r2SCAN gives Cu2RhSe4 (space group P2/m) a Re εr at 633 nm wavelength of 8.9 and an imaginary permittivity ε″ at 633 nm of 12.
r2SCAN+rVV10 gives Na₂Cu(C₅O₅)₂·6H₂O (space group P-1, #2) a minimum hydrogen–oxygen bond distance d_min of 0.96 Å, a minimum carbon–oxygen bond distance d_min of 1.24 Å, a minimum copper–oxygen bond distance d_min of 1.93 Å and a minimum sodium–oxygen bond distance d_min of 2.33 Å.
r2SCAN gives AlFe₅ (space group Cmmm, #65) a Fe 3d PDOS at EF (states/eV/Fe atom) of 0.49 and an Al 3p PDOS at EF (states/eV/Al atom) of 0.23.
r2SCAN gives BaP₂O₆ (barium metaphosphate) (space group P2₁/c, #14) (absolute temperature 300 K) a median group speed of heat-conducting phonon modes of 2.0 km s⁻¹.
r2SCAN gives TiZrB₄ (space group P6/mmm, #191) a mean Zr Bader volume of 11.8 Å^3, a mean Ti Bader volume of 8.4 Å^3 and a mean B Bader volume of 9.0 Å^3.
r2SCAN gives Ga₂AlInO₆ (space group Cm, #8) a lowest zone-center optical phonon frequency (negative if imaginary) of 103.9 cm⁻¹.
r2SCAN gives Ni₂Mg₅Y (space group Immm, #71) a K0 of 60 GPa.
r2SCAN+U gives Mo₂YLaO₈ (space group I-4, #82) a minimum molybdenum–oxygen bond distance d_min of 1.85 Å, a minimum yttrium–oxygen bond distance d_min of 2.35 Å and a minimum lanthanum–oxygen bond distance d_min of 2.44 Å.
r2SCAN+rVV10 predicts that SnTiS₄ (space group P2/m, #10) has a ρ of 3.810 g/cm³, an avg. NN distance rNN of 2.472 Å, an a-axis length of 5.823 Å, a b of 3.536 Å, a cell length c of 6.242 Å and a cell angle beta (conventional cell) of 91.04 °.
r2SCAN gives W₅TaTi₄N₁₀ (space group Cm, #8) a shear modulus of 256 GPa and an elastic modulus (E) of 620 GPa.
r2SCAN predicts that Co₃LaSi₂ (space group P6/mmm, #191) (remark: metallic, and in good metals electrons carry most of the heat) has a K/μ of 1.67, a longitudinal acoustic velocity of 6.39 km s⁻¹, a transverse wave speed cT of 3.69 km s⁻¹, an average sound speed v_avg of 4.09 km s⁻¹, a T_Debye of 503 K and a glass limit of κ_lat of 1.3 W/m·K.
r2SCAN predicts that Al₁₅NiCo₁₉ (space group I4, #79) has an E_form of -0.42 eV atom⁻¹.
r2SCAN gives In₂PBi (space group R3m, #160) an E_form of -0.13 eV atom⁻¹.
rev-vdW-DF2 gives Pt (space group Fm-3m) a K0 of 263 GPa. Experimentally, Pt (Fm-3m) has a bulk modulus of 282.7 GPa (298 K).
r2SCAN+rVV10 shifted to the HSE06 gap gives SnGe₂As₄ (space group P-42m, #111) a calculated energy difference ΔE (absorption onset minus band gap) of 0.60 eV, a photon energy hν at the 10 per micron onset of direct absorption of 1.61 eV, a direct absorption coefficient at 589 nm of 30 per μm and an ideal solar conversion efficiency of a 0.5 micron thick PV cell without phonon-assisted absorption of 10.6 %.
EAM (force field) predicts that Ni₃Mo (space group Pmmn, #59) (under biaxial strain of +2.4% in the (010) plane) (remark: doubtful: it relaxed to a cell whose proportions differ from the given one's by over 8%) has an E(ε) − E(0) of 11.46 meV per atom and a mean in-plane stress (negative in compression) of 6.236 GPa.
r2SCAN+rVV10 gives CsSrNbS4 (space group P21/m) (remark: elastically unstable) a C46 of -4.5 GPa.
r2SCAN+SOC gives RbCuS₂O₈ (space group P-1, #2) a hole-band spin splitting of 0.00 meV, a coefficient α of the SOC-induced valence-band spin splitting of 0.00 eV Å, a spin splitting ΔCB of 0.00 meV and a coefficient α of the linear-in-k spin splitting in the conduction band of 0.00 eV Å.
r2SCAN shifted to the HSE06 gap predicts that HgP₂ (space group P2₁/c, #14) has a calculated energy difference ΔE (absorption onset minus band gap) of 0.17 eV, a photon energy hν at the 10 per micron onset of direct absorption of 1.51 eV, a direct absorption coefficient at 589 nm of 10 per μm and an ideal solar conversion efficiency of a 0.5 micron thick PV cell without phonon-assisted absorption of 19.8 %.
r2SCAN+U predicts that WVO₄ (space group P-1, #2) has an antiferromagnetic transition temperature of 114 K, a magnetic transition temperature (MFA) of 179 K, a Weiss constant θ of 58 K, an energy width of the spin-wave spectrum of 120 meV, a maximum magnon velocity of 8.8 km s⁻¹ and a magnon velocity (minimum) of 4.5 km s⁻¹.
r2SCAN gives CaCu4Al8 (space group I4/mmm) a perceptual lightness L* of 85, an a* (CIELAB colour) of 0.00, a b* value of -4 and a CIELAB chroma C* of 4.
r2SCAN+rVV10 gives C₁₀H₁₀Cl₂N₂O₈ (space group P2₁/c, #14) a mean C Bader volume of 10.4 Å^3, a mean H Bader volume of 4.6 Å^3, a mean O Bader volume of 16.1 Å^3, a mean N Bader volume of 13.4 Å^3 and a mean Cl Bader volume of 5.3 Å^3.
r2SCAN+rVV10 predicts that Cd₃Na₂Cl₈ (space group C2/m, #12) has an E_form of -1.64 eV atom⁻¹.
PBEsol+DMFT at 600 K with a fixed double counting, paramagnetic predicts that Nb2Mn4Si5 (space group Ibam) (double counting: fixed, kelvin: 600) has a DMFT-calculated electronic gap of the paramagnet of 0.0 eV, a m*/m_DFT from DMFT of 2.30, a DMFT Sommerfeld coefficient Cel/T per formula unit of 80.2 mJ/(mol K²), a largest long-lived local moment along one axis in paramagnetic DMFT of 1.30 Bohr magnetons and a largest instantaneous local magnetic moment along one axis from DMFT of 2.31 Bohr magnetons.
r2SCAN predicts that Zr₃O₃N₂ (space group Cmc2₁, #36) (absolute temperature 600 K) has a 100 × F_cubic/F_harmonic at classical thermal displacements of 18, a 100 × τ_4ph⁻¹/τ_total⁻¹ for heat-carrying modes of 14 and a coherence contribution to lattice thermal conductivity in percent of 14.
r2SCAN+rVV10 gives C₁₂H₈F₂N₂O₂ (space group P-1, #2) an E(VB) − E(VB−1) of 0.00 eV.
HSE06 gives Mg₄RbSb₃ (space group P4/mmm, #123) an a-axis length of 4.713 Å, a cell length c of 11.31 Å, a ρ of 3.621 g/cm³, an avg. NN distance rNN of 2.991 Å, a smallest first-neighbour distance of antimony of 2.818 Å and a maximum first-shell bond length around antimony of 2.982 Å.
MACE-MPA-0 (machine-learned potential) predicts that Ag₃PO₃ (space group R3c, #161) has a single-crystal elastic constant C44 of 8.52 GPa, a highest Γ-point phonon frequency of the simulation cell of 801.5 cm⁻¹, a Poisson's ratio (Hill) of 0.404, a longitudinal sound velocity vl (polycrystalline) of 3.680 km s⁻¹, a transverse acoustic velocity vT in polycrystalline form of 1.475 km s⁻¹ and a Debye temperature from elastic wave velocities of 206.2 K.
PBEsol gives InAl3P4 (space group P-4m2) (at 1 GPa) a lowest zone-center optical phonon frequency (negative if imaginary) of 72.79 cm⁻¹, a lattice thermal conductivity at room temperature, averaged over x, y and z of 28.10 W/m·K, a phonon thermal conductivity κph in the plane normal to c at room temperature of 33.51 W/m·K, a κL,c(300 K) of 17.28 W/m·K and an orientation-averaged phonon thermal conductivity at room temperature for isotopically pure material of 28.15 W/m·K.
r2SCAN gives In₃Pd₂Sr₄ (space group C2/m, #12) a worst-axis ρ0λ of 43.9 ×10⁻¹⁶ Ω m².
r2SCAN predicts that Y₂InSc₂N₅ (space group C2/m, #12) has a lowest zone-center optical phonon frequency (negative if imaginary) of 98.88 cm⁻¹, a lattice thermal conductivity at room temperature, averaged over x, y and z of 6.116 W/m·K and an orientation-averaged phonon thermal conductivity at room temperature for isotopically pure material of 6.117 W/m·K.
r2SCAN+rVV10 shifted to the HSE06 gap gives LiUSn2S5 (space group Cmc21) a static index of refraction (electronic only) of 2.93, a high-frequency dielectric constant ε∞ of 8.60, a refractive index n (λ = 589 nm) of 3.26, a birefringence in the long-wavelength limit of 0.380, a birefringence value (Δn) at λ = 589 nm of 0.513 and a photon energy hν at the 1 per micron onset of direct absorption of 1.16 eV.